formula  symmetry  case  theory  remark  result
BaTiNiAs₂(100)  #119  thickness t = 12.0 Å  PBEsol  doubtful  electron work function 3.85 eV
VMo₂  #12  -  PBEsol  -  E_f -0.12 eV per atom
PbIn₄P₄Se  #160  constrained to the CdIn₄P₄Se lattice  r2SCAN+rVV10  -  calculated energy band gap 0.57 eV
yttrium disilicide (103) [I4₁/amd]/yttrium orthosilicate (111̄) [C2/c] stack  -  -  r2SCAN+rVV10  this method failed a lab check: work of separation  work of separation (WoS) 1.16 J m-2
1L-cadmium iodide/1L-lead iodide  -  -  r2SCAN+rVV10 with HSE06 band edges  -  conduction band offset of CdI₂ with respect to PbI₂ 0.699 eV
Zr₆RhPt  #139  -  r2SCAN  -  reflectance at 450 nm 55 %; reflectance at 550 nm 63 %; reflectance at 633 nm 67 %; reflectance at 650 nm 67 %
HfP₂O₆F₂  #164  -  r2SCAN+rVV10  -  E_above_hull 0.0 meV atom⁻¹; atomization energy per atom 5.98 eV per atom; crystal density 4.26 g/cm³; E_form (SOC) -3.006 eV per atom
CePa9O20  P-1  -  r2SCAN  -  magnetic moment 0.23 μB per atom